Crystal	Functional	Remark	Result
Rh2Ge on β-Ga2O3(100)	r²SCAN with HSE06 band edges	this method failed its lab check	barrier height ΦBn 0.47 eV; barrier height ΦBp 3.72 eV
Au/AlP(110) Schottky contact	r²SCAN with HSE06 band edges	this method failed a lab check: a barrier's change between two contacts on one III–V crystal; this method failed a lab check: a barrier's change between two nitrides or other such compounds on Si or Ge	barrier height ΦBn 1.00 eV; barrier height ΦBp 1.26 eV
Co2Si(101) [Pnma] on a LaScO3(100) [Pnma] substrate	r²SCAN+rVV10 with HSE06 band edges	this method failed a lab check: a barrier's change between two metals on one substrate	barrier height ΦBn 2.22 eV; barrier height ΦBp 3.62 eV
Hf2Si/Si(111) Schottky contact, with Ir segregation	r²SCAN with HSE06 band edges	this method failed its lab check	barrier height ΦBn 0.66 eV; barrier height ΦBp 0.45 eV
fluorite-structured SrF2(111)/Pb(111) interface	r²SCAN+rVV10 with HSE06 band edges	-	barrier height ΦBn 3.48 eV
MnPt(110) [P4/mmm] on a CaF2(110) [Fm-3m] substrate	r²SCAN+rVV10 with HSE06 band edges	this method failed a lab check: a barrier's change between two metals on one substrate	barrier height ΦBn 3.18 eV; barrier height ΦBp 6.31 eV
NiS(02-21) [R3m] on a PtAs2(110) [Pa-3] substrate	r²SCAN+rVV10 with HSE06 band edges	this method failed a lab check: a barrier's change between two metals on one substrate	barrier height ΦBn 0.24 eV
a-Ti0.8La0.2O1.9/GaN insulator-semiconductor interface	r²SCAN with hybrid band edges	a learned potential made the glass; this method failed a lab check: barrier for electrons	Ec(Ti0.8La0.2O1.9) - Ec(GaN) 0.957 eV
ThN(100) [Fm-3m] on a CdSe(11-20) [P6_3mc] substrate	r²SCAN+rVV10 with HSE06 band edges	this method failed a lab check: a barrier's change between two metals on one substrate	barrier height ΦBn 0.33 eV; barrier height ΦBp 1.13 eV
ZrO2-terminated cubic perovskite-structured BaZrO3(001)/Al3Sc(111) interface	r²SCAN+rVV10 with HSE06 band edges	-	barrier height ΦBn 0.95 eV
P6/mmm TaB2(10-12) on Pm-3m PbTiO3(100)	r²SCAN+rVV10 with HSE06 band edges	this method failed a lab check: a barrier's change between two metals on one substrate	barrier height ΦBn 0.28 eV; barrier height ΦBp 2.42 eV
ScRh on AlAs(110)	r²SCAN with HSE06 band edges	this method failed its lab check	barrier height ΦBn 0.67 eV; barrier height ΦBp 1.33 eV